Calculated properties

Q: What does mBEEF give for MgHN (space group Ama2)?
A: The cell volume is 114.1 Å³, the number of formula units Z is 4 and the volume per atom is 9.510 Å³.

Task: estimate the DFT (PBEsol) result for Ca2Zn2OSe2F2 (space group I4/mmm).
Answer: cell volume 283.4 Å³, number of atoms in the cell 18 and volume per atom 15.74 Å³

Q: What does r2SCAN+U give for CuMgGeO4 (space group Imma)?
A: The unit-cell volume is 291.2 Å³ and the number of formula units Z is 4.

Task: estimate the hybrid DFT (HSE06) result for YCu3Se3 (space group R-3).
Answer: volume of the conventional unit cell (hexagonal axes, Z = 6) 845.0 Å³ and volume per atom 20.12 Å³